At the r²SCAN+rVV10 level, tetragonal Y₂O₂BrCl (space group P4mm) shows a cell volume V of 110.5 Å³, a number of formula units Z of 1 and a volume per atom of 18.41 Å³. At the r²SCAN+rVV10 level, orthorhombic Cs₃Cd₂Br₃Cl₄ (space group Immm) shows a cell volume V of 797.5 Å³ and a number of atoms in the cell of 24. At the LDA level, tetragonal Ti₂Ge (space group I4/mcm) shows a cell volume V (12 atoms) of 185.1 Å³. According to SevenNet-0 (machine-learned potential), tetragonal cerium disulfide (space group P4/nmm) has a cell volume V (6 atoms) of 126.0 Å³. At the r2SCAN level, hexagonal Dy₂Mn₁₂P₇ (space group P6̄) shows a cell volume V of 295.5 Å³ and a number of formula units Z of 1. At the PBEsol level, monoclinic Cd₂ZnS₃ (space group Cm) shows a cell volume V (Z = 2) of 273.5 Å³. According to PBEsol, orthorhombic SrCaTi₂O₆ (space group Cmcm) has a cell volume V of 458.2 Å³ and a number of atoms in the cell of 40. According to GFN1-xTB (tight binding), cubic Co₃NiSi₈ (space group Pm3̄m) has a cell volume V of 166.7 Å³ and a number of formula units Z of 1. According to GFN1-xTB (tight binding), monoclinic Ga₂AlAs₃ (space group Cm) has a cell volume V (Z = 2) of 278.5 Å³. According to PBEsol, orthorhombic HgCdSBr (space group Cmmm) has a cell volume V of 852.5 Å³ and a number of formula units Z of 8. According to PET-OMat-S (machine-learned potential), tetragonal NbCrN (space group P4/nmm) has a cell volume V (Z = 2) of 68.08 Å³ and a volume per atom of 11.35 Å³. According to PBEsol, tetragonal Ti₂Ag (space group I4/mmm) has a cell volume V (6 atoms) of 99.28 Å³. According to r²SCAN+U, double perovskite CaMnTi₂O₆ (space group P4₂mc) has a cell volume V of 432.0 Å³, a number of atoms in the cell of 40 and a volume per atom of 10.80 Å³. According to PET-OMat-S (machine-learned potential), monoclinic NbV₃Pd₈ (space group C2/m) has a cell volume V (24 atoms) of 356.2 Å³. At the LDA level, cubic CsTlBr₃ (space group Fm3̄m) shows a cell volume V of 1438 Å³ and a number of formula units Z of 8. At the PBEsol level, ScTi3N4 (space group Cmmm) shows a cell volume V (16 atoms) of 154.8 Å³. According to rev-vdW-DF2, trigonal cesium titanium iodide (space group P3̄m1) has a cell volume V of 366.7 Å³, a number of formula units Z of 1 and a volume per atom of 40.74 Å³. According to PET-MAD-S 1.6 (machine-learned potential), monoclinic GeSi₂ (space group C2/m) has a cell volume V of 251.5 Å³ and a number of atoms in the cell of 12. According to r2SCAN, CoRhGe (space group P4/nmm) has a cell volume V (Z = 2) of 79.74 Å³. According to PET-MAD-S 1.6 (machine-learned potential), trigonal Mg₂ZnPb₃Se₃Te₃ (space group P31m) has a cell volume V (Z = 1) of 374.5 Å³ and a volume per atom of 31.21 Å³. According to PBEsol, cubic K₂PbClF₆ (space group Fm3̄m) has a cell volume V (40 atoms) of 846.5 Å³. At the PBEsol level, trigonal K₂NaCl₃ (space group P3̄m1) shows a cell volume V (6 atoms) of 164.5 Å³ and a volume per atom of 27.42 Å³. According to r2SCAN, tetragonal BaZrSe₂ (space group P4/mmm) has a cell volume V of 114.3 Å³ and a number of formula units Z of 1. According to r2SCAN, tetragonal SmNi₄As₂ (space group P4₂/mnm) has a cell volume V (Z = 2) of 198.4 Å³. At the r²SCAN+rVV10 level, hexagonal KZnP (space group P6₃/mmc) shows a cell volume V (Z = 2) of 142.4 Å³. According to LDA, cubic VCo (space group Pm3̄m) has a cell volume V of 22.52 Å³, a number of formula units Z of 1 and a volume per atom of 11.26 Å³. According to PET-OMAD-S (machine-learned potential), cubic CuSi (space group Pm3̄m) has a cell volume V (Z = 1) of 25.88 Å³. According to r2SCAN, Lu15AgTi16O56 (space group C2/m) has a cell volume V of 2012 Å³ and a number of formula units Z of 2. At the LDA+U level, trigonal tin dioxide (space group P3₂21) shows a cell volume V of 126.0 Å³, a number of formula units Z of 3 and a volume per atom of 14.00 Å³. At the r2SCAN level, monoclinic BaSnO₂ (space group C2/c) shows a cell volume V (Z = 4) of 307.2 Å³. According to r2SCAN, HfNiAu (space group I4mm) has a cell volume V (6 atoms) of 96.90 Å³ and a volume per atom of 16.15 Å³. According to r2SCAN, NiAgCu2 (space group I-4m2) has a cell volume V (8 atoms) of 100.8 Å³.